Calculated properties

NaLa6Pb [P4/mmm] by PBEsol => cell volume V (8 atoms) 259.6 Å³
CoRhY2Zn [Imm2, #44] by r²SCAN => conventional cell volume (10 atoms) 192.3 Å³
2H-zinc sulfide by r²SCAN => cell volume V 78.28 Å³, number of formula units Z 2
Se6SnTaTi [P3m1, #156] by rVV10 => conventional cell volume (9 atoms) 217.8 Å³